Within r2SCAN, tetragonal BaLa5 (P4/mmm, no. 123) is found to have a lowest plasmon frequency of 8.70 eV, a negative of the ratio of the real to the imaginary part of the permittivity at 633 nm of 0.62, a solar absorptance at zero transmittance of 30 % and a T_lum (film thickness 10 nm) of 25 %.